Crystal  Symmetry  Functional  Result
orthorhombic MgTi$_5$Al$_2$  Cmmm  DFT-LDA  cell volume V 257.3 Å³; number of atoms in the cell 16; volume per atom 16.08 Å³
K3CuMg2Si2O8  Pca21  r2SCAN+rVV10  cell volume V (Z = 4) 899.2 Å³
NaTiNBr  R3m  AM05  cell volume V (hexagonal axes, Z = 3) 192.6 Å³; volume per atom 16.05 Å³
tetragonal Y$_2$Pd$_2$O$_5$  P4$_2$/m  r2SCAN+D3(BJ)-ATM  cell volume V 222.5 Å³; number of formula units Z 2
ZrPt2S5Se  P3m1  HSE06+D3(BJ)  cell volume V (9 atoms) 168.5 Å³; volume per atom 18.73 Å³
monoclinic GeTi$_3$O$_8$  P2/m  optB88-vdW  cell volume V 125.2 Å³; number of atoms in the cell 12
monoclinic Rb$_2$NbVO$_6$  P2$_1$/m  r²SCAN  cell volume V (20 atoms) 339.8 Å³
La16Pd31SnB32C16  I-42m  r²SCAN  cell volume V 2600 Å³; number of formula units Z 2
L-Mg$_2$NF  -  r²SCAN  cell volume V (16 atoms) 175.0 Å³; volume per atom 10.94 Å³
MgPb2I6  C2/m  rVV10  cell volume V 729.9 Å³; number of formula units Z 2; volume per atom 40.55 Å³
trigonal In$_2$NAs  P3m1  GGA-PBEsol  cell volume V (Z = 1) 85.08 Å³
tetragonal Li$_4$Be$_2$SnGe  P-4m2  GGA-PBEsol  cell volume V 106.1 Å³; number of formula units Z 1
monoclinic ScCu$_2$Au$_8$  C2/m  r²SCAN  cell volume V (Z = 2) 366.3 Å³; volume per atom 16.65 Å³
orthorhombic AuAg  Pmmn  r2SCAN-L  cell volume V 71.65 Å³; number of formula units Z 2; volume per atom 17.91 Å³
tetragonal Ga$_3$AlP$_4$  I-42m  r2SCAN+rVV10  cell volume V (16 atoms) 322.7 Å³
CoAg4Cu5  P3m1  EAM (force field)  cell volume V 142.8 Å³; number of formula units Z 1
ErRh2Si2  I4/mmm  r²SCAN  cell volume V (Z = 2) 160.0 Å³
monoclinic germanium monosulfide  P2$_1$/m  rVV10  cell volume V 87.59 Å³; number of formula units Z 2
Na4PbO4  P-1  r2SCAN+rVV10  cell volume V 274.0 Å³; number of formula units Z 2
azurite Cu$_3$(CO$_3$)$_2$(OH)$_2$  -  r2SCAN+U  cell volume V 303.9 Å³; number of atoms in the cell 30
cinnabar mercury telluride  -  r²SCAN  cell volume V 196.7 Å³; number of formula units Z 3; volume per atom 32.79 Å³
orthorhombic Ba$_2$GaGe  Amm2  r²SCAN  cell volume V (Z = 2) 274.5 Å³
Pt3Se2  P-62m  r2SCAN+rVV10  cell volume V (5 atoms) 93.70 Å³
cubic ZnN  F-43m  PET-OMat-S (machine-learned potential)  cell volume V 95.90 Å³; number of formula units Z 4
monoclinic In$_3$GaN$_4$  Pm  GGA-PBEsol  cell volume V 115.1 Å³; number of formula units Z 1; volume per atom 14.39 Å³
indium nitride  -  PET-OMat-S (machine-learned potential)  cell volume V (4 atoms) 64.35 Å³; volume per atom 16.09 Å³
hexagonal KBaSb  P6$_3$/mmc  r²SCAN  cell volume V 234.7 Å³; number of formula units Z 2
rutile-type silica  -  GGA-PBEsol  cell volume V 47.73 Å³; number of atoms in the cell 6
hexagonal LaNiAs  P-6m2  GGA-PBE  cell volume V 62.34 Å³; number of formula units Z 1; volume per atom 20.78 Å³
rhombohedral YZrAsS  R3m  GGA-PBEsol  cell volume V (hexagonal axes) 241.4 Å³; number of atoms in the cell 12
orthorhombic Au$_4$Ga$_3$Sn  Pmm2  r²SCAN  cell volume V (Z = 1) 151.9 Å³
rhombohedral GeCl$_3$  R-3  r2SCAN+D3(BJ)  cell volume V (hexagonal axes, 24 atoms) 714.5 Å³